Simulation summary

DFT-r2SCAN run on half-Heusler BiCuMg finished: highest phonon energy = 30 meV
DFT-r2SCAN run on Nb5Cu4Si4 (I4/m) finished: highest phonon energy = 53 meV
DFT-r2SCAN run on gamma-CuTi-type AgTi finished: highest phonon energy = 38 meV
DFT-PBEsol run on Zr3As (P42/n) finished: highest phonon energy = 32 meV
PBEsol + SOC run on MgPdBi (F-43m) finished: highest phonon energy = 26 meV
DFT-r2SCAN run on GaSnSr (P6_3/mmc) finished: highest phonon energy = 25 meV
PBEsol on HSE06 bands run on hexagonal boron nitride, electrons in the conduction band (remark: The power factor isn't converged with the carriers' mesh of wavevectors) finished: highest phonon energy = 203 meV
PBEsol + SOC run on H3PdYb (Pm-3m) finished: highest phonon energy = 180 meV
DFT-r2SCAN run on Y4PSe2S (P2/m) finished: highest phonon energy = 42 meV